DFT results

r²SCAN run on CaAgSi [Imm2] finished: Ca 3d projected DOS at the Fermi level (states/eV per Ca atom) = 0.30, Ag 4d projected DOS at the Fermi level (states/eV per Ag atom) = 0.026, Si 3p projected DOS at the Fermi level (states/eV per Si atom) = 0.15
r²SCAN run on Y₃BC₃ [P4/mmm] finished: ratio of absorption cross-section to particle volume for a small sphere suspended in water at wavelengths of 400 to 700 nm = 11 μm²/μm³, ratio of absorption cross-section to particle volume for a small sphere suspended in water at wavelengths of 700 to 1350 nm = 6.3 μm²/μm³
r²SCAN run on Ga₂MoS₂ [P6₃/mmc] finished: charge-current spin polarization Pj (majority spin positive) = 0.00 %, ωp,min over all directions = 4.12 eV, ωp (maximum over directions) = 6.26 eV, product of bulk resistivity and electron mean free path = 13.8 10⁻¹⁶ Ω m², ρ × λ (best axis) = 12.4 10⁻¹⁶ Ω m², (ρλ)_max (worst axis) = 17.9 10⁻¹⁶ Ω m²
PBEsol run on Ru₆Ag₆ZnAlGe₂Si₂ [P4mm] finished: formation enthalpy = -0.3 eV/atom